Computed values

Within PET-OMat-S (machine-learned potential), Te substituting for Se in GeSe2 [I-42d] (1 in 32) is found to have a ΔE_sub of 0.41 eV.

Within PET-MAD-S 1.6 (machine-learned potential), Nb-site Zr in MoW4Nb2Ta [Pmmm, #47] (1 in 8) is found to have a ΔE_sub of 0.43 eV.

Zn-site Bi in ilmenite-type ZnGeO3 [R-3, #148] (1 in 8) was studied in PBEsol, where its ΔE_sub equals 3.43 eV.

Zr substituting for Ti in Li2Ag2TiS4 [I-42m] (1 in 4) was studied in r2SCAN, where its ΔE_sub equals -0.31 eV.

Ta-site Hf in Pd6VTa [P4/mmm, #123] (1 in 4) was studied in PBEsol, where its ΔE_sub equals -1.66 eV.

Within r2SCAN, Si-site In in Ge11Si [C2, #5] (1 in 4) (remark: doubtful) is found to have a ΔE_sub of 0.50 eV.

Within optB86b-vdW, Ca-site Sr in YCaS2 [P63/mmc, #194] (1 in 8) (remark: doubtful: it includes the strain energy of another functional's geometry) is found to have a ΔE_sub of 0.08 eV.

Zn substituting for Ga in LaPd4Ga [Cmmm] (1 in 6) was studied in optB88-vdW (remark: doubtful: it includes the strain energy of another functional's geometry), where its ΔE_sub equals 0.35 eV.

Ag-site Pt (next to 5 Ag, 4 Sc and 1 Ti) in Ag4TiSc [P4/mmm, #123] (1 in 16) was studied in PBEsol, where its ΔE_sub equals -1.53 eV.

Within PBEsol, Ga substituting for Al in In4AlAs4Sb [I-4m2] (1 in 5) is found to have a ΔE_sub of 0.29 eV.

Within PET-OMat-S (machine-learned potential), Cd substituting for Ag (14-fold site) in Mg4Au2Ag3 [P-3m1] (1 in 12) is found to have a ΔE_sub of 0.05 eV.

Within MACE-MPA-0 (machine-learned potential), O-site Cl in Zr3O [R-3c, #167] (1 in 8) is found to have a ΔE_sub of 4.60 eV.